DFT results

DFT (r2SCAN) predicts that Y2Fe2Rh2IrB4 (space group Fmmm) has a 44 component of the elastic stiffness tensor in Voigt notation of 103 GPa, a 55 component of the elastic stiffness tensor in Voigt notation of 104 GPa and a 66 component of the elastic stiffness tensor in Voigt notation of 101 GPa.

r²SCAN+U gives BaTi8O16 (space group P-1) a 11 component of the elastic stiffness tensor in Voigt notation of 288 GPa, a 12 component of the elastic stiffness tensor in Voigt notation of 82.0 GPa, a 13 component of the elastic stiffness tensor in Voigt notation of 79.8 GPa, a 22 component of the elastic stiffness tensor in Voigt notation of 192 GPa, a 23 component of the elastic stiffness tensor in Voigt notation of 114 GPa and a 33 component of the elastic stiffness tensor in Voigt notation of 212 GPa.

DFT (r2SCAN) predicts that β-TaON has a 44 component of the elastic stiffness tensor in Voigt notation of 112 GPa, a 55 component of the elastic stiffness tensor in Voigt notation of 120 GPa, a 66 component of the elastic stiffness tensor in Voigt notation of 174 GPa, a 15 component of the elastic stiffness tensor in Voigt notation of 54.9 GPa, a 25 component of the elastic stiffness tensor in Voigt notation of -9.2 GPa and a 35 component of the elastic stiffness tensor in Voigt notation of -30.3 GPa.

r²SCAN+rVV10 gives C10H10CoN4O4 (space group P21/c) a 11 component of the elastic stiffness tensor in Voigt notation of 62.8 GPa, a 12 component of the elastic stiffness tensor in Voigt notation of 21.9 GPa, a 13 component of the elastic stiffness tensor in Voigt notation of 41.3 GPa, a 22 component of the elastic stiffness tensor in Voigt notation of 62.6 GPa, a 23 component of the elastic stiffness tensor in Voigt notation of 26.8 GPa and a 33 component of the elastic stiffness tensor in Voigt notation of 62.0 GPa.

DFT (r2SCAN) gives LaRhIn4 (space group Cmcm) a 11 component of the elastic stiffness tensor in Voigt notation of 128 GPa, a 12 component of the elastic stiffness tensor in Voigt notation of 40.9 GPa, a 13 component of the elastic stiffness tensor in Voigt notation of 66.8 GPa, a 22 component of the elastic stiffness tensor in Voigt notation of 125 GPa, a 23 component of the elastic stiffness tensor in Voigt notation of 56.2 GPa and a 33 component of the elastic stiffness tensor in Voigt notation of 100 GPa.

DFT (r2SCAN) gives Sc6AsP2Se3 (space group C2/m) a 46 component of the elastic stiffness tensor in Voigt notation of -7.6 GPa.

DFT (r2SCAN) predicts that Hf3ZnO (space group Cmcm) has a 11 component of the elastic stiffness tensor in Voigt notation of 271 GPa, a 12 component of the elastic stiffness tensor in Voigt notation of 127 GPa, a 13 component of the elastic stiffness tensor in Voigt notation of 108 GPa, a 22 component of the elastic stiffness tensor in Voigt notation of 245 GPa, a 23 component of the elastic stiffness tensor in Voigt notation of 96.9 GPa and a 33 component of the elastic stiffness tensor in Voigt notation of 272 GPa.

r²SCAN+U gives Sr4CaYCu4Co2O14 (space group C2/m) a 11 component of the elastic stiffness tensor in Voigt notation of 212 GPa, a 12 component of the elastic stiffness tensor in Voigt notation of 90.2 GPa, a 13 component of the elastic stiffness tensor in Voigt notation of 76.1 GPa, a 22 component of the elastic stiffness tensor in Voigt notation of 228 GPa, a 23 component of the elastic stiffness tensor in Voigt notation of 72.8 GPa and a 33 component of the elastic stiffness tensor in Voigt notation of 196 GPa.

DFT (r2SCAN) predicts that HfZrCo4B4 (space group P4/mmm) has a 11 component of the elastic stiffness tensor in Voigt notation of 452 GPa, a 12 component of the elastic stiffness tensor in Voigt notation of 174 GPa, a 13 component of the elastic stiffness tensor in Voigt notation of 160 GPa, a 33 component of the elastic stiffness tensor in Voigt notation of 387 GPa, a 44 component of the elastic stiffness tensor in Voigt notation of 202 GPa and a 66 component of the elastic stiffness tensor in Voigt notation of 236 GPa.

DFT (r2SCAN) gives YSn2 (space group Cmcm) a 11 component of the elastic stiffness tensor in Voigt notation of 112 GPa, a 12 component of the elastic stiffness tensor in Voigt notation of 39.7 GPa, a 13 component of the elastic stiffness tensor in Voigt notation of 56.3 GPa, a 22 component of the elastic stiffness tensor in Voigt notation of 81.5 GPa, a 23 component of the elastic stiffness tensor in Voigt notation of 34.5 GPa and a 33 component of the elastic stiffness tensor in Voigt notation of 125 GPa.

DFT (r2SCAN) gives TiNbB2 (space group Amm2) a 44 component of the elastic stiffness tensor in Voigt notation of 202 GPa, a 55 component of the elastic stiffness tensor in Voigt notation of 197 GPa and a 66 component of the elastic stiffness tensor in Voigt notation of 250 GPa.

r²SCAN+rVV10 gives CuMgScTe3 (space group P21/m) (remark: elastically unstable) a 11 component of the elastic stiffness tensor in Voigt notation of 80.9 GPa, a 12 component of the elastic stiffness tensor in Voigt notation of 25.8 GPa, a 13 component of the elastic stiffness tensor in Voigt notation of 27.7 GPa, a 22 component of the elastic stiffness tensor in Voigt notation of 111 GPa, a 23 component of the elastic stiffness tensor in Voigt notation of 25.6 GPa and a 33 component of the elastic stiffness tensor in Voigt notation of 91.4 GPa.

DFT (r2SCAN) gives MgGa2S4 (space group I-4) a 16 component of the elastic stiffness tensor in Voigt notation of -2.7 GPa.

DFT (r2SCAN) gives BiScO3 (space group P21/c) a 46 component of the elastic stiffness tensor in Voigt notation of -9.3 GPa.

DFT (r2SCAN) gives Cu2SiO3 (space group Cmc21) a 11 component of the elastic stiffness tensor in Voigt notation of 253 GPa, a 12 component of the elastic stiffness tensor in Voigt notation of 102 GPa, a 13 component of the elastic stiffness tensor in Voigt notation of 24.1 GPa, a 22 component of the elastic stiffness tensor in Voigt notation of 99.7 GPa, a 23 component of the elastic stiffness tensor in Voigt notation of 21.1 GPa and a 33 component of the elastic stiffness tensor in Voigt notation of 75.9 GPa.

DFT (r2SCAN) predicts that thoreaulite (SnTa2O6) has a 46 component of the elastic stiffness tensor in Voigt notation of 11.8 GPa.